DFT results

formula  space group  theory  result
Hf2IrPd  C2/m  r2SCAN  permittivity at 633 nm (ε1) 2.6; permittivity at 633 nm (ε2) 19
CaY12Co6  Im-3  r2SCAN  bulk modulus 41 GPa
Ca4Mg3Ga  P4/mmm  r2SCAN  electrons per atom (filled shells, Ga 4s) 1.7; band centre from the Fermi level (filled shells, Ga 4s) -5.73 eV; electrons per atom (filled shells, Ga 4p) 3.1; band centre from the Fermi level (filled shells, Ga 4p) -1.32 eV
InGaAs (In fraction 0.5)–In0.8125Al0.0625Ga0.125As heterointerface on InP(001)  -  HSE06+SOC  electron barrier from the first layer into the second -0.0788 eV; hole barrier from the first layer into the second -0.0512 eV; calculated first layer's gap 0.652 eV; calculated second layer's gap 0.522 eV